{"formula": "VB3", "sg": "C2/m, #12", "xc": "r2SCAN", "formation energy per atom [eV/atom]": -0.55}
{"formula": "La4CSeS2", "sg": "P2/m, #10", "xc": "r2SCAN+rVV10", "selenium 4p band centre (filled states only, Fermi level at zero) [eV]": -4.19, "S 3p orbital occupancy per atom": 4.6, "sulfur 3p band centre (filled states only, Fermi level at zero) [eV]": -4.15}
{"formula": "Ga3Rh2RuMg3", "sg": "P-62m, #189", "xc": "r2SCAN", "width of the hyperbolic frequency range [eV]": 0.00, "mean ε2 over 800–2500 nm (interband only, no Drude term)": 43}
{"formula": "ordered Sn0.2Ge0.4Si0.4", "sg": "R3m, #160", "xc": "HSE06", "calculated energy band gap [eV]": 0.50}
{"formula": "rubidium hexafluoridobromate(V)", "sg": "R-3, #148", "xc": "r2SCAN shifted to the HSE06 gap", "long-wavelength limit of the optical refractive index n∞": 1.71, "high-frequency dielectric constant ε∞": 2.94, "refractive index at 589 nm": 1.76, "birefringence in the long-wavelength limit": 0.016, "birefringence at 589 nm": 0.014, "V-number": 23}
{"formula": "SnZn2AgSr", "sg": "Imm2, #44", "xc": "r2SCAN", "elastic stiffness C66 [GPa]": 14.7}
{"formula": "PtTe", "sg": "P4_2/mmc, #131", "xc": "r2SCAN", "calculated density [g cm⁻³]": 10.09, "cohesive energy (E_coh) [eV/atom]": 4.29, "electronic density of states at the Fermi level N(EF) [per eV per atom]": 0.086}
{"formula": "HgAu2Cs2", "sg": "I4/mmm, #139", "xc": "r2SCAN", "magnetic moment [μB/atom]": 0.00}
{"formula": "TmMg(111) grown on MgB4(001)", "xc": "r2SCAN+rVV10", "remark": "this method failed a lab check: work of separation", "separation work [J/m²]": 2.84}
{"formula": "HgCd5Se6", "sg": "P31m, #157", "xc": "PBEsol", "volume [Å^3/atom]": 28.4}
{"formula": "Zn3Au", "sg": "P6_3/mmc, #194", "xc": "r2SCAN", "R(450 nm) [%]": 77, "R(550 nm) [%]": 69, "R(633 nm) [%]": 64, "R(650 nm) [%]": 63}
{"formula": "PtLa4TeSe2", "sg": "P2/m, #10", "xc": "r2SCAN+rVV10", "remark": "metallic, and in good metals electrons carry most of the heat", "B/G": 2.20, "longitudinal sound velocity [km/s]": 3.83, "shear wave velocity [km/s]": 2.04, "Debye-averaged speed of sound [km/s]": 2.28, "θD [K]": 219, "κL,min [W/mK]": 0.46}
{"formula": "MnMg3O4", "sg": "R-3m, #166", "xc": "HSE06", "calculated energy band gap [eV]": 4.28}
{"formula": "NiCa2AsN", "sg": "P4/mmm, #123", "xc": "r2SCAN", "Ni quadrupolar coupling constant CQ (absolute value) [MHz]": 10.9, "highest nuclear quadrupole resonance frequency of nickel [MHz]": 5.44, "EFG Vzz (As) [×10²¹ V/m²]": 19.1, "ηQ(As)": 0.00, "As quadrupolar coupling constant CQ (absolute value) [MHz]": 144, "highest nuclear quadrupole resonance frequency of arsenic [MHz]": 71.9}
{"formula": "Mo2PtCo5", "sg": "Amm2", "xc": "PBEsol", "electronic density of states near the Fermi level (within about 0.2 eV) [states/eV per atom]": 0.911, "near-EF spin polarization [%]": -9.08, "highest spin magnetic moment among all atomic sites [μ_B]": 0.449}
{"formula": "GeSe", "sg": "P213", "xc": "r2SCAN", "shear modulus of elasticity [GPa]": 14, "E-modulus [GPa]": 33}
{"formula": "V4O3F9", "sg": "P1, #1", "xc": "r2SCAN+U", "V 3d orbital occupancy per atom": 2.9, "VBM-referenced center of mass of the occupied V 3d partial DOS [eV]": -3.52, "O 2p orbital occupancy per atom": 4.6, "VBM-referenced center of mass of the occupied O 2p partial DOS [eV]": -3.96, "F 2p orbital occupancy per atom": 5.6, "VBM-referenced center of mass of the occupied F 2p partial DOS [eV]": -4.93}
{"formula": "amorphous W–Ni–B–P (40 at.% W, 25 at.% Ni, 10 at.% B and 25 at.% P)", "xc": "r2SCAN", "remark": "a learned potential made the glass", "harmonic specific heat at 500 K [J/g·K]": 0.244, "harmonic specific heat at 600 K [J/g·K]": 0.248}
{"formula": "Pt3Sn", "sg": "P63/mmc", "case": "(0001) surface", "xc": "r2SCAN", "specific surface energy [J/m²]": 1.25}
{"formula": "MoZrSi", "sg": "P-62m, #189", "xc": "r2SCAN", "electronic density of states near the Fermi level (within about 0.2 eV) [states/eV per atom]": 1.054}
{"formula": "KAuO2(010) grown on InGaAs2(001) [zincblende (100)]", "xc": "r2SCAN+rVV10", "separation work [J/m²]": 0.58, "shortest distance across the interface [angstrom]": 2.03, "interface dipole Δ [eV]": -3.53}
{"formula": "Rh2Y2Ge", "sg": "C2/c, #15", "xc": "r2SCAN", "magnetic moment [μB/atom]": 0.00}
{"formula": "CdPb6TeO10(0 1 1) surface", "sg": "C222_1, #20", "case": "outermost layer O (out of CdO), subsurface 2 Pb (out of Pb2O2), 2 O (out of Pb2O2), PbO, Cd (out of CdO) and O", "xc": "r2SCAN", "specific surface energy [J/m²]": 0.48}
{"formula": "NbVMo2", "sg": "Fm-3m", "xc": "HSE06", "remark": "doubtful: it includes the strain energy of another functional's geometry", "formation energy per atom [eV/atom]": -0.10}